We ran r²SCAN+rVV10 on Tl3Sc2InSe6 [C2/m] and found that its occupation n_6s per Tl atom is 1.9, its DOS-weighted average of E − E_VBM over occupied Tl 6s states is -5.29 eV, its occupation n_6p per Tl atom is 1.0, its occupation n_3d per Sc atom is 1.6, its occupation n_5s per In atom is 1.0 and its DOS-weighted average of E − E_VBM over occupied In 5s states is -6.74 eV. When CoSc2IO8 [Cmmm] is calculated with r2SCAN meta-GGA, the mean Co Bader volume is 8.5 Å³, the mean Sc Bader volume is 8.4 Å³, the mean I Bader volume is 8.3 Å³ and the mean O Bader volume is 12.9 Å³. When Sn2S2SeTe [P3m1] is calculated with TM, the average DOS within approximately ±0.2 eV of the Fermi level is 0.206 states/eV per atom. When NdIr4B4 [P42/n] is calculated with r2SCAN meta-GGA, the N(E_F) including spin-orbit coupling is 0.27 per eV per atom. We ran r²SCAN+rVV10 on Pm-3m Ni3Si(111) on P63/mmc MnTe(0001) (remark: this method failed a lab check: work of separation) and found that its interfacial work of separation is 1.65 J/m2. When Ba3LaB24 [P4/mmm] is calculated with r2SCAN meta-GGA, the elastic shear modulus is 141 GPa, the Young's modulus (Y) is 326 GPa, the Poisson's ratio (μ) is 0.16, the mass per unit volume is 4.43 g/cm^3, the bulk modulus B is 159 GPa and the elastic anisotropy index Aᵁ is 0.41. When FeAuO2 [R-3m] (temperature: 300) is calculated with HSE06 hybrid DFT (remark: without scattering by spins, k-mesh untested), the HSE06 BTE lattice thermal conductivity κ_L in the best-conducting direction at room temperature is 30.30 W/m-K, the mean phonon thermal conductivity κ_ph at room temperature for isotopically pure material (Boltzmann transport, HSE06) is 19.99 W/m-K, the aa component of the lattice thermal conductivity tensor at room temperature (phonon Boltzmann equation, DFT-HSE06) is 14.79 W/m-K, the lattice thermal conductivity along the b axis at room temperature from the Boltzmann transport equation with HSE06 is 14.79 W/m-K and the HSE06 lattice thermal conductivity κ_lat in the c direction at room temperature from the phonon Boltzmann equation is 30.30 W/m-K. When CoNi3 [P6_3/mmc] is calculated with r2SCAN meta-GGA, the distance between the nearest cobalt and nickel atoms is 2.46 Å and the d_NN(Ni–Ni) is 2.46 Å. When Ta on W's site in W2O3(PO4)2 [Pnma] (site 4c at 0.2 0.25 0.6) is calculated with r²SCAN with HSE06 band edges, the E_ZPL (electron capture, initial charge 0) is 2.26 eV, the Franck–Condon shift for electron capture at charge 0 is 1.70 eV, the average phonon energy for electron capture in charge state 0 is 71 meV, the lower limit on the Huang–Rhys factor for electron capture by a center of charge 0 is 23.9 and the classical ΔE_b for nonradiative electron capture at charge 0 is 0.05 eV. When conduction-band electrons in α-Na2MgPb is calculated with r²SCAN with spin–orbit coupling (remark: The undoped crystal's own electrons and holes change the coefficient by 10 μV/K or more up to 10²⁰ per cm³ at 300 K, up to 10²⁰ at 600 K and up to 10²⁰ at 900 K, and the second set's often at heavier doping and lower temperature too. Those values, of which some even have their sign reversed, hang on the overlap, and on giving electrons and holes the same relaxation time. r2SCAN can close a real gap. HSE06 gives these bands no gap), the thermoelectric power (TEP) at 900 K with doping of 1e+18 per cubic centimetre is -25 μV K⁻¹, the thermoelectric power (TEP) at 900 K with doping of 1e+19 per cubic centimetre is -27 μV K⁻¹, the thermoelectric power (TEP) at 900 K with doping of 1e+20 per cubic centimetre is -52 μV K⁻¹ and the thermoelectric power (TEP) at 900 K with doping of 1e+21 per cubic centimetre is -91 μV K⁻¹. We ran PET-OMat-S (machine-learned potential) on Nb4Mn3Fe [Pmmm] and found that its frequency of the lowest Γ-point optical mode (negative values denote imaginary frequencies) is 100.8 cm-1. We ran r²SCAN+rVV10 shifted to the HSE06 gap on Tl2ZnSnBr6 [R-3] and found that its index of refraction at 589 nm for light polarized perpendicular to the c-axis is 2.48 and its refractive index n in the crystallographic c direction at λ = 589 nm is 2.37. We ran r²SCAN+rVV10 on SrCaMgAs2 [Cmc2_1] and found that its a-axis lattice thermal conductivity at room temperature (r2SCAN, phonon BTE) is 3.63 W/m-K, its lattice thermal conductivity along the b axis at room temperature (BTE, r2SCAN) is 2.26 W/m-K, its lattice thermal conductivity κ_L in the c direction at room temperature from the phonon BTE with the r2SCAN functional is 2.63 W/m-K, its phonon MFP at 50% of cumulative κ_L at room temperature from the Boltzmann transport equation with r2SCAN is 24.7 nm, its direction-averaged phonon thermal conductivity of the isotopically pure crystal at room temperature from the Boltzmann transport equation with r2SCAN is 2.87 W/m-K and its four-phonon contribution to the total scattering rate of heat-carrying phonons at room temperature (BTE, r2SCAN) is 8.2 %. When Rb4SnSiSe6 [P1] is calculated with HSE06 hybrid DFT, the calculated electronic band gap is 2.79 eV. We ran r²SCAN+D3(BJ) on C5BCl2MnO5 [Fdd2] (at 3 GPa) and found that its electron effective mass is 1.95 m_0. We ran r2SCAN meta-GGA on Tb3Au3Sb4 [I-43d] and found that its effective e_33 along the optimum direction is 1.00 C/m2, its maximum longitudinal piezoelectric strain constant is 11.1 pC/N, its largest shear component of the piezoelectric strain tensor is 19.3 pC/N, its hydrostatic charge coefficient d_h (absolute value) is 0.0 pC/N, its effective g_33 along the optimum direction is 38.9 mV m/N and its max. thickness-mode k² is 2.5 %.